First-principles data

- PbTiF6 [R-3]: r2SCAN total magnetization 0.00 μB per formula unit
- MgGa2Te4 [R-3m]: HSE06+D3 magnetic moment 0.00 μB per formula unit
- W5O11(PO4)2 [P21/c]: r²SCAN+U total spin moment 2.00 μB/formula unit
- CsSb4F13 [C2]: r2SCAN total spin moment 0.00 μB/formula unit
- La4SiSb2 [I-42d]: r²SCAN+rVV10 magnetic moment 1.13 μB/formula unit
- karrooite (magnesium dititanate) [Cmcm]: r²SCANh magnetic moment 0.00 μB/formula unit
- MnCrHfO7 [P-3]: r2SCAN magnetic moment 0.00 μB per formula unit
- MnRu3 [P63/mmc]: r2SCAN magnetic moment 1.2 μB per formula unit
- Mg4CuIn [I422]: r2SCAN net magnetic moment 0.00 μB/formula unit
- nickel(III) phosphate (NiPO4) [P3121]: B3LYP total spin moment 3.0 μB/formula unit
- CuMgZnInTe4 [I-4]: r²SCAN+rVV10 net moment per formula unit 0.00 μB
- YRuGa3 [Pm-3m]: r2SCAN net magnetic moment 0.00 μB/formula unit